DFT results

MgMnP2O7 (P-1) by r²SCAN+U → elastic constant (C44) 43.1 GPa, elastic constant (C55) 39.5 GPa, elastic constant (C66) 47.5 GPa, elastic constant (C14) 0.7 GPa, elastic constant (C15) 30.9 GPa, elastic constant (C16) 0.5 GPa
BiAl(BO3)2 (C2) by DFT (r2SCAN) → elastic constant (C44) 7.3 GPa, elastic constant (C55) 67.2 GPa, elastic constant (C66) 36.7 GPa, elastic constant (C15) -53.9 GPa, elastic constant (C25) 8.1 GPa, elastic constant (C35) -50.9 GPa
MgGa2Te4 (I-4) by r²SCAN+rVV10 and r²SCAN → elastic constant (C16) 0.7 GPa
TiPd4Au2 (C2/m) by DFT (r2SCAN) → elastic constant (C11) 233 GPa, elastic constant (C12) 165 GPa, elastic constant (C13) 129 GPa, elastic constant (C22) 221 GPa, elastic constant (C23) 162 GPa, elastic constant (C33) 228 GPa
La3AsO3 (C2/m) by DFT (r2SCAN) → elastic constant (C44) 32.0 GPa, elastic constant (C55) 37.3 GPa, elastic constant (C66) 19.8 GPa, elastic constant (C15) -7.2 GPa, elastic constant (C25) -1.0 GPa, elastic constant (C35) 3.9 GPa
La3ZnSi (P-1) by DFT (r2SCAN) → elastic constant (C44) 16.9 GPa, elastic constant (C55) 18.1 GPa, elastic constant (C66) 17.4 GPa, elastic constant (C14) 5.6 GPa, elastic constant (C15) 2.1 GPa, elastic constant (C16) -3.4 GPa
NaEu(C2O4)(SO3)·3H2O (P-1) by r²SCAN+rVV10 → elastic constant (C24) -3.5 GPa, elastic constant (C25) 2.3 GPa, elastic constant (C26) -3.3 GPa, elastic constant (C34) 5.2 GPa, elastic constant (C35) 4.2 GPa, elastic constant (C36) -1.2 GPa
Cu2Ga2TeSe3 (C2) by DFT (r2SCAN) → elastic constant (C11) 106 GPa, elastic constant (C12) 51.7 GPa, elastic constant (C13) 37.9 GPa, elastic constant (C22) 91.2 GPa, elastic constant (C23) 51.9 GPa, elastic constant (C33) 105 GPa
CaTeO4 (Pbcn) by DFT (r2SCAN) → elastic constant (C44) 56.0 GPa, elastic constant (C55) 59.1 GPa, elastic constant (C66) 25.3 GPa
CoNi2Zn3 (Cmmm) by DFT (r2SCAN) → elastic constant (C11) 240 GPa, elastic constant (C12) 99.0 GPa, elastic constant (C13) 143 GPa, elastic constant (C22) 243 GPa, elastic constant (C23) 144 GPa, elastic constant (C33) 172 GPa
SrGa2O4 (P21/c) by DFT (r2SCAN) → elastic constant (C44) 33.8 GPa, elastic constant (C55) 39.5 GPa, elastic constant (C66) 37.2 GPa, elastic constant (C15) 0.1 GPa, elastic constant (C25) -5.7 GPa, elastic constant (C35) 8.5 GPa
BSe (R-3m) by r²SCAN+rVV10 → elastic constant (C11) 252 GPa, elastic constant (C12) 38.5 GPa, elastic constant (C13) 7.2 GPa, elastic constant (C33) 35.5 GPa, elastic constant (C44) 11.9 GPa, elastic constant (C14) -0.7 GPa
Y4AuC2S (P-6m2) by DFT (r2SCAN) → elastic constant (C11) 178 GPa, elastic constant (C12) 65.4 GPa, elastic constant (C13) 60.2 GPa, elastic constant (C33) 194 GPa, elastic constant (C44) 46.8 GPa
LaRh5Sb2 (Immm) by DFT (r2SCAN) → elastic constant (C11) 193 GPa, elastic constant (C12) 114 GPa, elastic constant (C13) 116 GPa, elastic constant (C22) 277 GPa, elastic constant (C23) 136 GPa, elastic constant (C33) 228 GPa
Ba3ThSe7 (Imm2) by r²SCAN+rVV10 → elastic constant (C11) 80.8 GPa, elastic constant (C12) 18.6 GPa, elastic constant (C13) 36.8 GPa, elastic constant (C22) 84.3 GPa, elastic constant (C23) 23.2 GPa, elastic constant (C33) 72.9 GPa
Sr4Pt3P (Pmm2) by DFT (r2SCAN) → elastic constant (C44) 27.7 GPa, elastic constant (C55) 24.6 GPa, elastic constant (C66) 22.7 GPa
C18H42N4O4 (P-1) by r²SCAN+rVV10 → elastic constant (C44) 14.4 GPa, elastic constant (C55) 6.5 GPa, elastic constant (C66) 9.5 GPa, elastic constant (C14) -8.8 GPa, elastic constant (C15) 3.8 GPa, elastic constant (C16) -6.4 GPa
Ba3Sr (Cmcm) by DFT (r2SCAN) → elastic constant (C11) 13.3 GPa, elastic constant (C12) 7.8 GPa, elastic constant (C13) 6.8 GPa, elastic constant (C22) 19.4 GPa, elastic constant (C23) 0.3 GPa, elastic constant (C33) 19.9 GPa
TlScS2 (P6_3/mmc) by DFT (r2SCAN) → elastic constant (C11) 99.5 GPa, elastic constant (C12) 32.7 GPa, elastic constant (C13) 31.9 GPa, elastic constant (C33) 109 GPa, elastic constant (C44) 26.8 GPa
Ba2SnAsP (P2_1/m) by r²SCAN+rVV10 → elastic constant (C11) 67.5 GPa, elastic constant (C12) 21.3 GPa, elastic constant (C13) 24.4 GPa, elastic constant (C22) 63.4 GPa, elastic constant (C23) 22.8 GPa, elastic constant (C33) 63.0 GPa
BaAsSe2 (C2) by r²SCAN+rVV10 and r²SCAN → elastic constant (C11) 67.0 GPa, elastic constant (C12) 12.6 GPa, elastic constant (C13) 20.0 GPa, elastic constant (C22) 72.0 GPa, elastic constant (C23) 11.6 GPa, elastic constant (C33) 58.5 GPa
CrP2O7 (P21) by r²SCAN+U → elastic constant (C46) -21.9 GPa
CuU3O10 (P-1) by DFT (r2SCAN) → elastic constant (C45) 0.1 GPa, elastic constant (C46) -9.0 GPa, elastic constant (C56) -33.1 GPa
Ca12Zn6In (Im-3) by DFT (r2SCAN) → elastic constant (C11) 48.3 GPa, elastic constant (C12) 17.0 GPa, elastic constant (C44) 16.0 GPa